DFT results

K2CaCeTe4 (P2/m) was studied in HSE06, where its calculated Eg^dir equals 1.49 eV, its calculated fundamental gap including spin–orbit effects equals 0.92 eV and its calculated spin-orbit-corrected direct band-gap energy equals 1.24 eV.

Within r²SCAN+U, MnRhVO6 (P-31c) is found to have a conduction-band effective mass of 1.60 m_0.